| Crystal | Space group | Functional | Density [g/cm³] | Energy above competing phases [meV/atom] | Cohesive energy [eV/atom] | States at Fermi level [per eV per atom] |
|---|---|---|---|---|---|---|
| Ni3Cd2S2 | R-3m | r2SCAN | 6.85 | 57 | 3.55 | 0.38 |